DFT results

According to HSE06+SOC, holes in Sr2GaSbO6 (I4/m) has a thermoelectric power at room temperature and a carrier density of 1e+18 cm⁻³ of 723 uV/K, a thermoelectric power at room temperature and a carrier density of 1e+19 cm⁻³ of 524 uV/K, a thermoelectric power at room temperature and a carrier density of 1e+20 cm⁻³ of 327 uV/K and a thermoelectric power at room temperature and a carrier density of 1e+21 cm⁻³ of 136 uV/K.

According to r2SCAN+SOC, hole carriers in KAsO2 (Pbcm, No. 57) (remark: The holes are so heavy that they may hop rather than move in bands, which the calculation assumes) has a thermoelectric power at room temperature and a carrier density of 1e+18 cm⁻³ of 790 uV/K, a thermoelectric power at room temperature and a carrier density of 1e+19 cm⁻³ of 592 uV/K, a thermoelectric power at room temperature and a carrier density of 1e+20 cm⁻³ of 395 uV/K and a thermoelectric power at room temperature and a carrier density of 1e+21 cm⁻³ of 203 uV/K.

At the r2SCAN+SOC level, holes in Lu(SeO3)F (P21/m) shows a thermoelectric power at room temperature and a carrier density of 1e+18 cm⁻³ of 690 uV/K, a thermoelectric power at room temperature and a carrier density of 1e+19 cm⁻³ of 491 uV/K, a thermoelectric power at room temperature and a carrier density of 1e+20 cm⁻³ of 294 uV/K and a thermoelectric power at room temperature and a carrier density of 1e+21 cm⁻³ of 111 uV/K.

According to r2SCAN+SOC, hole carriers in CaSrP2 (P-62m, No. 189) (remark: The undoped crystal's own electrons and holes change the coefficient by 10 μV/K or more up to 10¹⁹ per cm³ at 900 K, and the second set's often at heavier doping and lower temperature too. Those values hang on the gap, and on giving electrons and holes the same relaxation time. r2SCAN usually makes a gap too narrow. HSE06 gives these bands a gap of 1.11 eV) has a thermoelectric power at room temperature and a carrier density of 1e+18 cm⁻³ of 472 uV/K, a thermoelectric power at room temperature and a carrier density of 1e+19 cm⁻³ of 280 uV/K, a thermoelectric power at room temperature and a carrier density of 1e+20 cm⁻³ of 118 uV/K and a thermoelectric power at room temperature and a carrier density of 1e+21 cm⁻³ of 33 uV/K.

According to HSE06, hole carriers in Y4Si2O7S3 (I4_1/amd, No. 141) has a thermoelectric power at room temperature and a carrier density of 1e+18 cm⁻³ of 518 uV/K and a thermoelectric power at room temperature and a carrier density of 1e+19 cm⁻³ of 322 uV/K.

At the r2SCAN+SOC level, hole carriers in NbRbB2O6 (Pmn2_1, No. 31) shows a thermoelectric power at room temperature and a carrier density of 1e+18 cm⁻³ of 714 uV/K, a thermoelectric power at room temperature and a carrier density of 1e+19 cm⁻³ of 515 uV/K, a thermoelectric power at room temperature and a carrier density of 1e+20 cm⁻³ of 318 uV/K and a thermoelectric power at room temperature and a carrier density of 1e+21 cm⁻³ of 125 uV/K.

At the HSE06+SOC level, conduction electrons in Ti8SrBa7O24 (I4mm, No. 107) shows a thermoelectric power at room temperature and a carrier density of 1e+18 cm⁻³ of -518 uV/K, a thermoelectric power at room temperature and a carrier density of 1e+19 cm⁻³ of -322 uV/K, a thermoelectric power at room temperature and a carrier density of 1e+20 cm⁻³ of -146 uV/K and a thermoelectric power at room temperature and a carrier density of 1e+21 cm⁻³ of -34 uV/K.

At the HSE06+SOC level, conduction electrons in BiLaSr2O6 (R-3, No. 148) shows a thermoelectric power at room temperature and a carrier density of 1e+18 cm⁻³ of -532 uV/K, a thermoelectric power at room temperature and a carrier density of 1e+19 cm⁻³ of -336 uV/K, a thermoelectric power at room temperature and a carrier density of 1e+20 cm⁻³ of -154 uV/K and a thermoelectric power at room temperature and a carrier density of 1e+21 cm⁻³ of -49 uV/K.

According to HSE06+SOC, electrons in Na2BaMg(PO4)2 (P-3) has a thermoelectric power at room temperature and a carrier density of 1e+18 cm⁻³ of -393 uV/K, a thermoelectric power at room temperature and a carrier density of 1e+19 cm⁻³ of -204 uV/K and a thermoelectric power at room temperature and a carrier density of 1e+20 cm⁻³ of -64 uV/K.

At the r2SCAN+SOC level, electrons in CsNa2Be6(BO3)5 (C2) shows a thermoelectric power at room temperature and a carrier density of 1e+18 cm⁻³ of -423 uV/K, a thermoelectric power at room temperature and a carrier density of 1e+19 cm⁻³ of -230 uV/K and a thermoelectric power at room temperature and a carrier density of 1e+20 cm⁻³ of -78 uV/K.

According to HSE06+SOC, hole carriers in SnBaGe3O9 (P-6c2, No. 188) has a thermoelectric power at room temperature and a carrier density of 1e+18 cm⁻³ of 725 uV/K, a thermoelectric power at room temperature and a carrier density of 1e+19 cm⁻³ of 526 uV/K, a thermoelectric power at room temperature and a carrier density of 1e+20 cm⁻³ of 328 uV/K and a thermoelectric power at room temperature and a carrier density of 1e+21 cm⁻³ of 133 uV/K.

At the r2SCAN+SOC level, hole carriers in Bi2Ba3Te2S4 (R-3m, No. 166) (remark: The undoped crystal's own electrons and holes change the coefficient by 10 μV/K or more up to 10¹⁸ per cm³ at 300 K, up to 10¹⁹ at 600 K and up to 10²⁰ at 900 K, and the second set's often at heavier doping and lower temperature too. Those values, of which some even have their sign reversed, hang on the gap, and on giving electrons and holes the same relaxation time. r2SCAN usually makes a gap too narrow. HSE06 gives these bands a gap of 0.33 eV) shows a thermoelectric power at room temperature and a carrier density of 1e+18 cm⁻³ of 334 uV/K, a thermoelectric power at room temperature and a carrier density of 1e+19 cm⁻³ of 161 uV/K and a thermoelectric power at room temperature and a carrier density of 1e+20 cm⁻³ of 45 uV/K.